tetragonal Na₂CaNI (#123)
functional: PET-MAD-S 1.6 (machine-learned potential)
unit cell volume (5 atoms): 112.8 Å³